DFT results

[r2SCAN meta-GGA] AuCu4Mg4 (I4/mmm): volume of the unit cell = 276.5 Å³, number of atoms in the cell = 18
[SevenNet-0 (machine-learned potential)] V3CrRh20 (Fmm2): volume of the unit cell (96 atoms) = 1348 Å³, volume per atom = 14.04 Å³
[SevenNet-0+D3(BJ) (machine-learned potential)] β-GaAlO3 (C2/m): volume of the unit cell (Z = 4) = 199.8 Å³, volume per atom = 9.989 Å³
[GFN1-xTB (tight binding)] Ge5Sn (I-4m2): volume of the unit cell = 306.1 Å³, number of atoms in the cell = 12
[DFT (PBEsol)] Ge2N2O (Cmc21): volume of the unit cell = 279.4 Å³, number of atoms in the cell = 20
[r2SCAN meta-GGA] LiMg (Fd-3m): volume of the unit cell = 677.8 Å³, number of formula units Z = 16
[MS2] B1 AlN: volume of the unit cell (8 atoms) = 66.16 Å³
[DFT (PBE)] Rb2CuMnCl6 (I4/mmm): volume of the unit cell (20 atoms) = 531.2 Å³
[HSE06 hybrid DFT] NaRaAgAs2 (F222): volume of the unit cell (Z = 4) = 514.0 Å³, volume per atom = 25.70 Å³
[r2SCAN meta-GGA] Ba2CeO4 (I4/mmm): volume of the unit cell (14 atoms) = 266.3 Å³, volume per atom = 19.02 Å³
[r2SCAN meta-GGA] Mg2Rh2Hg (Cmcm): volume of the unit cell = 321.6 Å³, number of formula units Z = 4
[r²SCAN+SOC] Hf3ZrBi2P2 (P3m1): volume of the unit cell = 171.0 Å³, number of formula units Z = 1
[HSE06 hybrid DFT] Li4SiO4 (R3m): volume of the unit cell (hexagonal axes, 27 atoms) = 238.7 Å³
[DFT-LDA] B2 MgY (Pm-3m): volume of the unit cell = 50.98 Å³, number of formula units Z = 1
[r²SCAN+rVV10] CsBiGeTe3 (P21/m): volume of the unit cell = 468.1 Å³, number of atoms in the cell = 12, volume per atom = 39.01 Å³
[r2SCAN meta-GGA] AgSeO2F (P21/m): volume of the unit cell = 154.3 Å³, number of atoms in the cell = 10
[r2SCAN meta-GGA] Mg2ZnAl9 (P4/mmm): volume of the unit cell = 201.1 Å³, number of formula units Z = 1
[r2SCAN meta-GGA] HfSiO4 (P-6m2): volume of the unit cell = 275.0 Å³, number of atoms in the cell = 12
[r2SCAN meta-GGA] InGa2As2Sb (P1): volume of the unit cell = 159.2 Å³, number of atoms in the cell = 6
[PET-OMat-S (machine-learned potential)] Pt2NiPdGe2 (P-4m2): volume of the unit cell = 89.38 Å³, number of atoms in the cell = 6
[r2SCAN meta-GGA] CsTiMoO4(AsO4) (P-1): volume of the unit cell = 424.8 Å³, number of formula units Z = 2
[r²SCAN+rVV10] Gd5CuBi3 (P63/mcm): volume of the unit cell (18 atoms) = 489.1 Å³
[HSE06 hybrid DFT] Ti2V2Ru (R-3m): volume of the unit cell (hexagonal axes) = 215.0 Å³, number of formula units Z = 3
[DFT (PBEsol)] Y7SbS5 (Cmcm): volume of the unit cell = 1152 Å³, number of atoms in the cell = 52